Computed values

Formula, Symmetry, Theory, Result
Mo₂AsP₂, No. 8, HSE06, unit cell volume (20 atoms) 313.8 Å³; volume per atom 15.69 Å³
Mg₄CdS₅, No. 160, MACE-MPA-0 (machine-learned potential), "cell volume V (hexagonal axes, 30 atoms) 714.7 Å³; volume per atom 23.82 Å³"
Ca₄MgNi, No. 216, revTPSS, unit cell volume 2890 Å³; number of formula units Z 16
TiTaVO₆, No. 113, r²SCAN, volume of the unit cell (18 atoms) 194.8 Å³
MnPd₂Au, No. 225, TM, cell volume 245.1 Å³; number of atoms in the cell 16
Nb2V2C3, R3m, PET-OMAD-S (machine-learned potential), unit cell volume (hexagonal axes) 229.6 Å³; number of formula units Z 3; volume per atom 10.94 Å³
Y5Bi4S, I4/m, r2SCAN+rVV10, volume of the conventional unit cell 582.6 Å³; number of atoms in the cell 20
In4Sb3P, Cm, BEEF-vdW, unit-cell volume 553.3 Å³; number of atoms in the cell 16